DFT results

Compound  Symmetry  Method  Result
Sc5Ga2N7  C2/m  PBEsol  conventional cell volume (28 atoms) 300.3 Å³
tetragonal Ag1 Ni1 Ti4  P4/mmm  r²SCAN  unit cell volume 94.74 Å³; number of atoms in the cell 6; volume per atom 15.79 Å³
monoclinic Co1 Cu1 Pd3  C2/m  r²SCAN  unit-cell volume (20 atoms) 272.4 Å³
tetragonal Co1 Cr1 Pt2  P4/mmm  PBE  unit cell volume (4 atoms) 55.28 Å³
CaMgAu2Al  F222  HSE06  unit cell volume 429.2 Å³; number of formula units Z 4
tetragonal Ba1 N2 Ti1  I-42d  r²SCAN-L  unit cell volume 272.2 Å³; number of atoms in the cell 16
cubic aluminum nitride (AlN)  F-43m  r²SCAN  unit cell volume 83.84 Å³; number of formula units Z 4; volume per atom 10.48 Å³
Ba2Ni2O5  I41/amd  r²SCAN  unit cell volume 549.7 Å³; number of formula units Z 4; volume per atom 15.27 Å³
monoclinic Al2 Ga2 S5 Se1  C2  PBEsol  cell volume (20 atoms) 361.0 Å³; volume per atom 18.05 Å³
trigonal B1 Ge2 Ta1  P3m1  LDA  volume of the unit cell (4 atoms) 65.04 Å³; volume per atom 16.26 Å³
tetragonal Mo2 N1 Zr1  P4/nmm  r²SCAN  unit-cell volume (Z = 2) 112.0 Å³
triclinic Al2 As4 Ga3 In1 P2  P1  GFN1-xTB (tight binding)  volume of the unit cell 275.9 Å³; number of atoms in the cell 12